## Ba1 Pd2 Sb1 Sn1(010) surface in P21/m, 9.3 Å thick film
HISS results
remark: doubtful: it includes the strain energy of another functional's geometry
surface energy γ: 0.8 J/m2

## Ac1 La1 O2 Te1(105) surface in I4mm
r2SCAN+rVV10 results
surface energy γ: 0.9 J/m2

## Bi2 Pd1 Rh1(11-22) surface in P-3m1
r2SCAN+rVV10 results
surface energy γ: 1.1 J/m2

## Cd1 Ga1 Li1 S3(112) surface in Cm
r²SCAN results
surface energy γ: 0.6 J/m2

## Hf3 N8 V4(10-12) surface in P63/mmc
r²SCAN results
surface energy γ: 2.2 J/m2

## CaAl2Ge2O8 in P-3, (0001) surface
r²SCAN results
remark: may be polar
surface energy γ: 2.4 J/m2

## Cu2 Lu1 Ni3(21-31) surface in R3m, spin-restricted
r²SCAN results
surface energy γ: 2.1 J/m2

## In1 N4 Ta1 Zn2(110) surface in Pmn21, In-terminated, with N beneath
r²SCAN results
surface energy γ: 1.2 J/m2

## K2 Mg1 S2(130) surface in Ibam
r²SCAN results
surface energy γ: 0.3 J/m2

## Mo2 Si6 W1(010) surface in Fmmm, 7.8 Å thick film
WC results
remark: doubtful: it includes the strain energy of another functional's geometry
surface energy γ: 2.5 J/m2

## Be2 In1 Zr2(10-12) surface in P-3m1
r²SCAN results
remark: perhaps lowered by a distortion
surface energy γ: 0.2 J/m2

## SrLa2Cu2ZnTe3Se3 in Cm, (10-1) surface
r2SCAN+rVV10 results
surface energy γ: 0.5 J/m2

## Al2 Mo1 Ru3(101) surface in P4/mmm, 8.5 Å thick film
HSE06 results
remark: doubtful: it includes the strain energy of another functional's geometry
surface energy γ: 3.1 J/m2

## P1 Te3 Y4(110) surface in Cmmm, terminated by half a layer of Te, with Y beneath
r2SCAN+rVV10 results
surface energy γ: 1.1 J/m2

## In1 Mg2 N4 Sb1(010) surface in Pmn21, Mg2N2-terminated, with InSbN beneath
r²SCAN results
surface energy γ: 1.2 J/m2

## Ca1 Co1 N2 Sr1(100) surface in C2/m
r²SCAN results
surface energy γ: 0.7 J/m2